Computed values

compound & space group & theory & remark & m$_e$* [m₀] \\
\hline
K$_2$RhBr$_5$ & Cmcm & r2SCAN+rVV10 & - & 0.98 \\
GeSi$_{11}$ & P3m1 & PBEsol & doubtful: the gap is so narrow that the bands may be inverted & 0.28 \\